| crystal | symmetry | case | method | remark | energy of formation [eV per atom] | measured |
|---|---|---|---|---|---|---|
| MoNiB$_2$ | Amm2 | - | r2SCAN | - | -0.32 | - |
| AgZr2Se4 | P2/m | - | r2SCAN+rVV10 | - | -1.27 | - |
| AgSbSe$_2$ | R-3m | - | r2SCAN | - | -0.21 | AgSbSe2 (Fm-3m): formation enthalpy -91 kJ/mol (298 K, EMF) |
| Ge$_5$Si | Imm2 | - | HSE06 | - | 0.01 | - |
| PdPtSe$_2$ | P-3m1 | - | PBEsol | - | -0.21 | - |
| ThTaN$_3$ | R-3c | - | r2SCAN+rVV10 | - | -1.76 | - |
| AlNb2 | P63/mmc | - | SevenNet-0 (machine-learned potential) | - | -0.24 | - |
| NaAgSe | Fddd | no spin | r2SCAN+rVV10 | - | -0.66 | - |
| potassium osmium iodide K2OsI6 | I4/mmm, tetragonal | - | r2SCAN+rVV10 | - | -0.69 | - |
| CoReF$_6$ | R-3 | - | r2SCAN | - | -2.30 | - |
| Li$_2$CaTiO$_4$ | Pc | - | r2SCAN+U | - | -2.92 | - |
| Sn2Hg3Zn3S8 | P3m1 | - | PBE | - | -0.34 | - |
| NaInTe2 | I-42d | - | r2SCAN+rVV10 | - | -0.71 | - |
| Ta$_2$B | P-3m1 | - | PBEsol | - | -0.38 | - |
| Ti$_5$AlC$_3$H | P3m1 | - | r2SCAN+rVV10 | - | -0.86 | - |
| HfZrSn$_2$S$_4$Se$_4$ | P3m1 | (2+2) SL | LDA | doubtful: it includes the strain energy of another functional's geometry | -1.07 | - |
| tetragonal BaNi$_2$As$_2$ | - | - | r2SCAN | - | -0.75 | - |
| Fr$_2$SiCl$_6$ | Fm-3m | - | r2SCAN+rVV10 | - | -1.85 | - |
| TlIrSe$_2$ | R-3m | - | r2SCAN | - | -0.36 | - |
| Y$_2$Br$_3$ | C2/m | - | r2SCAN+rVV10 | - | -1.76 | - |
| LaLu$_2$Zn$_9$ | R-3m | - | r2SCAN | - | -0.36 | - |
| SnSi$_5$ | I-4m2 | - | PBEsol | - | 0.09 | - |
| CaOsB | P4/nmm | - | PBEsol | - | -0.18 | - |
| Mg$_2$Ni$_3$GaO$_8$ | Imm2 | - | r2SCAN | - | -1.78 | - |
| La$_5$P$_4$Se | Immm | - | r2SCAN+rVV10 | - | -1.96 | - |
| Mo2NbCN2 | I4mm | - | PBEsol | - | -0.45 | - |
| K$_4$Ag$_3$O$_4$ | I4/mmm | - | r2SCAN | - | -0.78 | - |
| Pb$_2$HfTiO$_6$ | Amm2 | - | rSCAN | doubtful: it includes the strain energy of another functional's geometry | -2.74 | - |
| LaAgTiO$_4$ | P4/nmm | - | r2SCAN | - | -2.82 | - |
| Y$_3$Cu$_2$Au | P-3m1 | - | PBE | - | -0.46 | - |
| SrAg3O4 | Pm-3n | - | r2SCAN | - | -0.97 | - |
| CsInBr$_3$ | P2$_1$/c | - | r2SCAN+rVV10 | - | -1.39 | - |